Calculated properties

FrUTaO6 (P21, No. 4), temperature: 300 | PBEsol | lattice thermal conductivity in its best direction at 300 K by the Boltzmann equation in PBEsol 1.27 W/(m K) | mean lattice thermal conductivity with one isotope of each element at 300 K by the Boltzmann equation in PBEsol 1.21 W/(m K) | share of the heat-carrying phonons' scattering that is by four-phonon collisions at 300 K by the Boltzmann equation in PBEsol 12 % | free path beyond which half of the heat is carried at 300 K by the Boltzmann equation in PBEsol 3.3 nm | lattice thermal conductivity along a at 300 K by the Boltzmann equation in PBEsol 1.25 W/(m K) | lattice thermal conductivity along b at 300 K by the Boltzmann equation in PBEsol 1.27 W/(m K)
CeThO4 (R-3m, No. 166), temperature: 300 | PBEsol | lattice thermal conductivity in its best direction at 300 K by the Boltzmann equation in PBEsol 10.97 W/(m K) | lattice thermal conductivity in its worst direction at 300 K by the Boltzmann equation in PBEsol 10.13 W/(m K) | ratio of the best direction's lattice thermal conductivity to the worst's at 300 K by the Boltzmann equation in PBEsol 1.08 | mean lattice thermal conductivity with one isotope of each element at 300 K by the Boltzmann equation in PBEsol 10.70 W/(m K) | mean width of the phonons, as a share of their frequency, at 300 K by the Boltzmann equation in PBEsol 2.1 % | share of the lattice thermal conductivity that is tunnelling between modes at 300 K by the Boltzmann equation in PBEsol 4 %